When potassium manganese chloride (space group P4/mbm, #127) is calculated with r²SCAN+U, the hole eff. mass (ab plane) is 4.9 mₑ and the hole effective mass along the c axis is 12 mₑ.
We ran r2SCAN on Rh2CoSn (space group I4/mmm, #139) and found that its average linear TEC at T = 100 K is 13.0 ×10⁻⁶ K⁻¹, its average linear TEC at T = 200 K is 18.1 ×10⁻⁶ K⁻¹ and its average linear TEC at T = 300 K is 19.3 ×10⁻⁶ K⁻¹.
We ran HSE06 on Au4B4TeSSe6 (space group P1, #1) (using the Ag4B4TeSSe6 cell parameters) and found that its average nearest-neighbor distance ⟨dNN⟩ is 2.152 angstrom.
When an antimony–nitrogen defect pair (Sb_Sn–N_O) in rutile tin dioxide (space group P42/mnm, #136) is calculated with r2SCAN, the metastable ε(5+/4+) − Ev is -0.30 eV and the metastable ε(4+/3+) − Ev is -0.77 eV.
When Gd2GeO5 (space group Pnma, #62) is calculated with r2SCAN, the average electron effective mass is 0.53 mₑ.
We ran r2SCAN on Y3Mg2Rh3Zn (space group Amm2, #38) and found that its absolute value of the nuclear quadrupole coupling constant of zinc is 7.93 MHz and its frequency of the uppermost Zn NQR line is 2.35 MHz.
When La2Ga3Sn3 (space group Pmmm, #47) is calculated with r2SCAN, the number of 5d electrons per lanthanum atom in filled states is 2.4, the occupied La 5d band center relative to the Fermi level is -2.56 eV, the number of 4f electrons per lanthanum atom in filled states is 0.2, the occupied La 4f band center relative to the Fermi level is -1.29 eV, the number of 4s electrons per gallium atom in filled states is 1.3 and the occupied Ga 4s band center relative to the Fermi level is -5.44 eV.
We ran r2SCAN on Mg6AgIn (space group P-6m2, #187) and found that its interband ε2 at 3 eV is 5.7 and its interband ε2 at 5 eV is 0.99.
We ran a fit to the RPA's screening (on r²SCAN's bands) on LiAlTe2 (space group I-42d) and found that its screening wave vector is 1.11 Å⁻¹.
We ran r²SCAN+rVV10 on a film of cobalt(II) fluoride (100) on KNdTe2 (10-14) and found that its ideal work of separation (W_sep) is 0.83 J m⁻², its shortest film–substrate distance is 2.37 angstrom and its interface dipole barrier is 1.06 eV.
We ran r2SCAN on a scandium arsenide/aluminum phosphide (110) Schottky contact and found that its γ_int is 0.29 J m⁻².
We ran r²SCAN+rVV10 on La6As2TeS3 (space group C2/m, #12) and found that its bulk modulus is 76 GPa.
We ran r²SCAN + spin-orbit coupling on C10H12I4N2Pb (space group P21/c, #14) and found that its valence-band spin splitting is 0.00 meV, its linear-in-k valence-band spin-splitting parameter is 0.00 eV Å, its spin splitting ΔCB is 0.00 meV and its CB spin-splitting coefficient α is 0.00 eV Å.
When silica (100) [I-42d] deposited on SnF3 (110) is calculated with r²SCAN+rVV10 with HSE06 band edges, the Ev(SiO2) - Ev(SnF3) is -2.09 eV and the Ec(SiO2) - Ec(SnF3) is 1.77 eV.
We ran a thermal average over PBEsol's bands (fitted to HSE06's) on SrZnO2 (space group Pnma) and found that its m*_cond (electrons, HSE06 bands) is 0.354 mₑ and its hole transport effective mass m*σ from HSE06 bands is 2.083 mₑ.
We ran PET-OMAD-S (machine-learned potential) on C15b MgCu4Sn ((001) in-plane biaxial strain of +2%) and found that its total energy per atom referenced to zero strain is 5.260 meV per atom and its average in-plane normal stress (+ tensile, − compressive) is 2.889 GPa.
When Sr5Sn3F (space group I4/mcm, #140) is calculated with r2SCAN, the net magnetic moment μ is 0.1 Bohr magnetons per atom.
We ran r2SCAN on Gd2TiO5 (space group Pnma) and found that its rms vibrational amplitude of gadolinium along a single axis at T = 0 K is 0.031 angstrom, its rms vibrational amplitude of titanium along a single axis at T = 0 K is 0.037 angstrom and its rms vibrational amplitude of oxygen along a single axis at T = 0 K is 0.056 angstrom.
When K2MnI2Cl2 (space group C2/m, #12) is calculated with r²SCAN+U+rVV10, the magnetic transition temperature from mean-field theory (MFT) is 7.6 K and the Curie–Weiss θ is -12 K.
When crystalline Pt3Ta on amorphous ZrO2 with 2 O/nm² between them is calculated with r2SCAN (remark: a learned potential made the glass; this method failed its lab check), the effective work function is 4.853 eV.
We ran r2SCAN on MnAu2 (space group I4/mmm) and found that its dν/dP of the highest-wavenumber mode is 3.6 cm-1/GPa, its mode gamma of the highest-energy phonon is 2.64, its lowest Grüneisen parameter among modes from 50 cm-1 upward is 2.3 and its bulk modulus of elasticity is 128 GPa.
We ran rev-vdW-DF2 on SnSiGe2 (space group R3m, #160) ((0001) in-plane biaxial strain of -3%) and found that its DOS within ~0.2 eV of EF is 0.101 states/eV per atom, its total energy per atom referenced to zero strain is 19.76 meV per atom and its average in-plane normal stress (+ tensile, − compressive) is -4.202 GPa.
When a neutral silver monovacancy in Ag2MgGeTe4 (space group I-4, #82) is calculated with r²SCAN+rVV10, the M_tot(with vacancy) − M_tot(pristine) is 0.00 μ_B.
We ran r2SCAN on Sc2Co2Zn (space group C2/c) and found that its ωp is 1.94 eV, its root-mean-square Fermi velocity is 2.13 ×10⁵ m/s, its ρ0λ product is 29.8 ×10⁻¹⁶ Ω m², its minimum plasma energy ħω_p is 1.70 eV, its maximum Drude plasma frequency is 2.18 eV and its figure of merit ρλ along the optimal transport axis is 24.4 ×10⁻¹⁶ Ω m².
We ran r2SCAN on Ca3Rh (space group P63/m, #176) and found that its absorption cross section per particle volume (C_abs/V) for a small sphere immersed in water, 400 to 700 nm is 32 μm²/μm³ and its absorption cross section per particle volume (C_abs/V) for a small sphere immersed in water, 700 to 1350 nm is 7.5 μm²/μm³.
When MgHgSi2P4 (space group I-4, #82) (temperature: 300, grain: 20, mass of: Hg, mass: 24.3) is calculated with Boltzmann equation in r²SCAN, with Hg's mass set to 24.3, the off-diagonal share of the phonon thermal conductivity at 300 K from r2SCAN Boltzmann transport with one atomic species assigned a different mass is 1.01 %, the r2SCAN BTE 4ph share of heat-carrying phonon scattering at T = 300 K with mass substitution on one element is 12.2 %, the κ-weighted median phonon MFP at 300 K with mass substitution on one element (Boltzmann transport, r2SCAN meta-GGA) is 182.1 nm, the κph,a (300 K, r2SCAN BTE, modified mass for one atomic species) is 16.33 W m-1 K-1, the κl,b (300 K, BTE, r2SCAN, mass substitution on one element) is 16.33 W m-1 K-1 and the c-axis lattice thermal conductivity at 300 K from the Boltzmann transport equation in r2SCAN with the atomic mass of one element altered is 17.09 W m-1 K-1.
When p-type carriers in Ba4O3F2 (space group C2/m, #12) is calculated with r²SCAN + spin-orbit coupling (remark: The holes are so heavy that they may hop rather than move in bands, which the calculation assumes), the maximum S²σ/τ at 300 K is 8.7 ×10¹⁰ W/(m K² s), the maximum S²σ/τ at 600 K is 11 ×10¹⁰ W/(m K² s) and the maximum S²σ/τ at 900 K is 10 ×10¹⁰ W/(m K² s).
When Tl2Ra2Ca3Cu4O12 (space group I4/mmm, #139) is calculated with r²SCAN+U, the D_calc is 7.31 g cm⁻³ and the ΔEf with SOC is -1.824 eV/atom.
We ran r2SCAN on Ba4SrF10 (space group I4/m) and found that its shortest Sr–F bond length is 2.55 angstrom and its shortest Ba–F bond length is 2.66 angstrom.
We ran HSE06 + spin-orbit coupling on electrons in RbLi(BH4)2 (space group Cmc21) and found that its maximum S²σ/τ at 300 K is 3.8 ×10¹⁰ W/(m K² s), its maximum S²σ/τ at 600 K is 10 ×10¹⁰ W/(m K² s) and its maximum S²σ/τ at 900 K is 19 ×10¹⁰ W/(m K² s).
We ran r2SCAN on the Sc3AgAl3Si2(11-20) surface (space group P-62m, #189) (outermost layer Al, subsurface 2 Sc and, on the other side, outermost layer 2 Al, subsurface AgSi2) and found that its averaged surface energy E_surf is 1.39 J m⁻² and its half the trace of the mean surface stress tensor (tensile positive) is 1.0 N/m.
When Ta on W's site next to a vacancy of W in 2H-WSe2 (space group P63/mmc) is calculated with r2SCAN, the ε(0/−) − Ev is 0.19 eV and the ε(−/2−) − Ev is 0.68 eV.